Simulation summary

compound, symmetry, theory, remark, result
orthorhombic W2CoIrNi2Si6, Fmm2, hybrid DFT (HSE06), -, conventional cell volume 679.0 Å³; number of formula units Z 4
HfZrTiN3, P-3m1, DFT (r2SCAN), -, conventional cell volume 133.1 Å³; number of atoms in the cell 12
cubic intermetallic MgTiFe4, F-43m, DFT (r2SCAN), doubtful, conventional cell volume (Z = 4) 326.8 Å³; volume per atom 13.62 Å³
monoclinic B2NP, Cm, MACE-MPA-0 (machine-learned potential), -, conventional cell volume 213.0 Å³; number of formula units Z 6
rhombohedral platinum hafnium telluride Pt2HfTe2, R-3m, optB88-vdW, -, "conventional cell volume (hexagonal axes, Z = 3) 360.8 Å³"
monoclinic iridium oxide Ir3O7, C2/c, r2SCAN+rVV10, -, conventional cell volume 418.8 Å³; number of formula units Z 4
anti-Ruddlesden-Popper Ba4Sb2O, -, SevenNet-l3i5 (machine-learned potential), -, conventional cell volume (14 atoms) 525.3 Å³
tetragonal Zn4STe3, I-42m, HSEsol+SOC, -, conventional cell volume (16 atoms) 408.6 Å³
orthorhombic potassium gadolinium copper oxide KGdCuO3, Immm, r2SCAN+U, -, conventional cell volume (24 atoms) 352.6 Å³; volume per atom 14.69 Å³
strontianite (SrCO3), Pnma, optB86b-vdW, -, conventional cell volume 257.0 Å³; number of atoms in the cell 20
rhombohedral beryllium mercury zinc sulfide BeHgZn2S4, R3m, r2SCAN-L, -, "conventional cell volume (hexagonal axes, 24 atoms) 473.7 Å³; volume per atom 19.74 Å³"
monoclinic thallium copper niobium selenide Tl3CuNb2Se12, P2_1/c, r2SCAN0, -, conventional cell volume 2008 Å³; number of atoms in the cell 72
tetragonal strontium cobalt phosphide SrCo2P4, I4/mmm, DFT (r2SCAN), -, conventional cell volume 230.7 Å³; number of formula units Z 2; volume per atom 16.48 Å³
BaNb4O6, P4/mmm, DFT (LDA), -, conventional cell volume 138.9 Å³; number of formula units Z 1
Sc4SnSe3, Cmmm, HISS, -, conventional cell volume (16 atoms) 343.3 Å³; volume per atom 21.45 Å³
monoclinic Sr2ZnO2Br2, C2/m, DFT (PBEsol), -, conventional cell volume (14 atoms) 298.1 Å³
hexagonal scandium zirconium oxide Sc2ZrO, P6_3/mmc, SevenNet-l3i5 (machine-learned potential), doubtful: it relaxed to a cell whose proportions differ from the given one's by over 8%, conventional cell volume (Z = 2) 127.9 Å³
CeCo5P3, Cmcm, DFT (PBE), -, conventional cell volume (Z = 4) 464.0 Å³
PtAuBi2, P-3m1, PET-OMat-S (machine-learned potential), -, conventional cell volume 100.6 Å³; number of formula units Z 1
wurtzite CdO, -, MACE-MPA-0 (machine-learned potential), -, conventional cell volume 68.14 Å³; number of formula units Z 2
tetragonal intermetallic La2Ru3CoIn4, P-4m2, DFT (PBEsol), -, conventional cell volume 214.4 Å³; number of formula units Z 1; volume per atom 21.44 Å³
hcp Ho, P63/mmc, MS2, -, conventional cell volume (2 atoms) 60.04 Å³
trigonal cerium silver zinc arsenide CeAgZnAs2, P3m1, DFT (PBE), -, conventional cell volume (Z = 1) 112.0 Å³
hexagonal rubidium cadmium phosphide RbCdP, P6_3/mmc, r2SCAN+rVV10, -, conventional cell volume 176.3 Å³; number of formula units Z 2